| crystal | symmetry | method | ratio of the lowest phonon gap's upper edge to its lower (1 if there is no gap) by r2SCAN | zero-point energy by r2SCAN [meV per atom] | vibrational entropy at 298 K by r2SCAN [J/(mol K)] |
|---|---|---|---|---|---|
| sodium tin trichloride (NaSnCl3) | R3c, rhombohedral | r²SCAN+rVV10, harmonic | 1.13 | 24.6 | 207.0 |